First-principles data

[DFT-PBEsol] HfFe₆Ge₆ (P6/mmm) (remark: other calculations of this phase find no net moment): magnetic moment = 10.55 μB/formula unit
[DFT (r2SCAN)] Au₃Pb₂P₂ (R3̄m): magnetic moment = 0.00 μB/formula unit
[DFT (r2SCAN)] NbCo₂B (Pnma) (remark: the magnetic order is undecided): magnetic moment = 0.00 μB/formula unit
[DFT (r2SCAN)] TcOsAl₂ (P4/mmm): magnetic moment = 0.00 μB/formula unit